Simulation summary

formula & symmetry & theory & remark & result \\
\hline
AuLaSnTe3 & Cmcm & r2SCAN+rVV10 & - & cell volume V (Z = 4) 736.3 Å³ \\
Co4Ni3Pd & Amm2 & r2SCAN & - & cell volume V (16 atoms) 180.6 Å³; volume per atom 11.29 Å³ \\
GdO12Sc2Y2Zr & Cm & PBE0 & - & cell volume V (36 atoms) 429.5 Å³ \\
Ag8SiS6 & Pna21 & BLYP & it relaxed far from the starting structure & cell volume V (Z = 4) 1360 Å³ \\
Ba2O9PbSrZr2 & P-3m1 & SCAN & - & cell volume V 224.2 Å³; number of atoms in the cell 15; volume per atom 14.94 Å³ \\
cuprite (Cu2O) & - & optB88-vdW+U & - & cell volume V 78.09 Å³; number of atoms in the cell 6; volume per atom 13.02 Å³ \\
ZrTiB4 & Immm & r2SCAN & - & cell volume V 113.6 Å³; number of formula units Z 2 \\
GaInO6Zn3 & R3m & PBE & - & cell volume V (hexagonal axes, 33 atoms) 403.4 Å³ \\
CoHfIrSc & F-43m & PBEsol & - & cell volume V 253.0 Å³; number of formula units Z 4 \\
Ba2F2O3Zr & Imm2 & r2SCAN+rVV10 & - & cell volume V (16 atoms) 263.2 Å³ \\
B4FeRe3 & P-6m2 & r2SCAN & - & cell volume V 82.72 Å³; number of atoms in the cell 8 \\
IrCoNi2Al4 & Pmm2 & r2SCAN & - & cell volume V (8 atoms) 97.11 Å³ \\
TlPS3 & Immm & PBE & - & cell volume V 552.0 Å³; number of atoms in the cell 20 \\
C2NbSi & P63mc & r2SCAN & - & cell volume V 98.44 Å³; number of formula units Z 2; volume per atom 12.31 Å³ \\
O3Zn4Zr9 & P63/mmc & r2SCAN & - & cell volume V 529.3 Å³; number of atoms in the cell 32; volume per atom 16.54 Å³ \\
InN2Y & P4/nmm & PBE & - & cell volume V (Z = 2) 111.7 Å³; volume per atom 13.96 Å³ \\
GdBiV2O8 & I-4m2 & r2SCAN & - & cell volume V 337.0 Å³; number of atoms in the cell 24 \\
Heusler AlHfRu2 & - & r2SCAN & - & cell volume V 241.8 Å³; number of formula units Z 4; volume per atom 15.11 Å³ \\
As2Ge3TeZn2 & P-4m2 & r2SCAN+rVV10 & - & cell volume V (Z = 1) 190.1 Å³; volume per atom 23.76 Å³ \\
Cu3La4LiO4Se4 & P-42m & r2SCAN & - & cell volume V (16 atoms) 292.6 Å³ \\
vacancy-ordered double perovskite Cl6K2Pd & Fm-3m & r2SCAN+rVV10 & - & cell volume V 889.9 Å³; number of atoms in the cell 36 \\
AgAlTi & P3m1 & PBEsol & - & cell volume V 48.62 Å³; number of formula units Z 1; volume per atom 16.21 Å³ \\
Sr2PbO4 & P21/m & r2SCAN & - & cell volume V (Z = 2) 262.4 Å³ \\
B8C4Nb3V8Zr & Cmmm & r2SCAN & - & cell volume V (48 atoms) 481.9 Å³ \\
AlHfNiZr & F-43m & PBE & - & cell volume V 281.3 Å³; number of formula units Z 4 \\
half-Heusler BiLaPt & - & PBE & - & cell volume V (12 atoms) 338.9 Å³ \\
Al7Cu & Pmmm & r2SCAN & - & cell volume V (Z = 1) 122.5 Å³; volume per atom 15.31 Å³ \\
AgLaYZn & P4mm & r2SCAN & - & cell volume V 100.1 Å³; number of atoms in the cell 4 \\
Cu2O2ScTe2Y & P4mm & r2SCAN+D3(BJ)-ATM & - & cell volume V 139.9 Å³; number of atoms in the cell 8 \\
Pb4S4SeSr & Imm2 & r2SCAN & - & cell volume V 549.1 Å³; number of formula units Z 2 \\
Bi2CaF10Sr6 & I4/mmm & r2SCAN & - & cell volume V (Z = 2) 747.8 Å³; volume per atom 19.68 Å³ \\
AlN2Y & R3m & SevenNet-0 (machine-learned potential) & - & cell volume V (hexagonal axes, Z = 3) 177.3 Å³ \\